| Compound | Symmetry | Theory | Result |
|---|---|---|---|
| cubic Cs₂AgRhCl₆ | Fm3̄m | PET-OMat-S (machine-learned potential) | volume of the unit cell (Z = 4) 1098 Å³ |
| LaLuY2O6 | P3m1 | PBE | volume of the unit cell 141.9 Å³; number of formula units Z 1; volume per atom 14.19 Å³ |
| orthorhombic AgIn | Cmmm | PBE | volume of the unit cell 87.75 Å³; number of atoms in the cell 4 |
| rhombohedral Pb₃CdSnS₅ | R3m | PBEsol | volume of the unit cell (hexagonal axes) 720.9 Å³; number of atoms in the cell 30 |
| monoclinic Na₃CuFe₂O₆ | C2/m | r2SCAN+U | volume of the unit cell (Z = 2) 250.3 Å³; volume per atom 10.43 Å³ |
| rhombohedral LaPdGaAl | R3m | PET-OMAD-S (machine-learned potential) | volume of the unit cell (hexagonal axes, Z = 3) 251.6 Å³ |
| orthorhombic Na₂AlVF₇ | Imma | r2SCAN+U | volume of the unit cell 535.5 Å³; number of atoms in the cell 44; volume per atom 12.17 Å³ |
| rhombohedral Ir₃Sn₂S₂ | R3̄m | PBEsol | volume of the unit cell (hexagonal axes) 373.4 Å³; number of formula units Z 3 |
| 1H-CaAlSi | P6̄m2 | PBE | volume of the unit cell (Z = 1) 67.30 Å³ |
| rhombohedral TaSe₂ | R3̄m | rVV10 | volume of the unit cell (hexagonal axes) 208.6 Å³; number of formula units Z 3; volume per atom 23.18 Å³ |
| monoclinic ZrTi₂O₆ | Cm | r2SCAN | volume of the unit cell 208.1 Å³; number of formula units Z 2; volume per atom 11.56 Å³ |
| BaCoIrCu | Cm | r2SCAN | volume of the unit cell 174.4 Å³; number of atoms in the cell 8 |